{"compound": "NbMo₂CN₂", "space_group": "No. 187", "method": "DFT (PBEsol)", "volume [Å³ per atom]": 10.2}
{"compound": "K₂HgPdF₆", "space_group": "No. 14", "system": "transition: Néel", "method": "r2SCAN fit to orders, mean field", "mean-field Néel temperature by the fit to orders [K]": 69}